Computed values

1. AsCoFMn in Pm: r2SCAN+rVV10 formation enthalpy -1.19 eV atom⁻¹
2. Ag2CdPbO4 in P2/m: BEEF-vdW formation enthalpy -0.64 eV atom⁻¹
3. FeO9Sr3Tc2 in P-3m1: r2SCAN+U formation enthalpy -2.48 eV atom⁻¹
4. AuInSn in F-43m: r²SCAN formation enthalpy -0.19 eV atom⁻¹
5. TlCuScF6 in C2: r2SCAN+U formation enthalpy -2.93 eV atom⁻¹
6. CaPtSn2 in P21/m: r²SCAN formation enthalpy -0.73 eV atom⁻¹
7. Ba2Cr2O8Sr in P1: r2SCAN+U formation enthalpy -2.67 eV atom⁻¹
8. NiIr2O5 in C2/m: r2SCAN+U formation enthalpy -1.04 eV atom⁻¹
9. AuBi2Cu2Ni3 in Amm2: MACE-MPA-0 (machine-learned potential) formation enthalpy 0.13 eV atom⁻¹
10. pyrochlore Y2Hf2O7 in Fd-3m: PBE0 formation enthalpy -3.69 eV atom⁻¹
11. Al4F9K3O8P2 in P21/m: r²SCAN formation enthalpy -3.29 eV atom⁻¹
12. Hf3O5 in P-1: r²SCAN formation enthalpy -3.50 eV atom⁻¹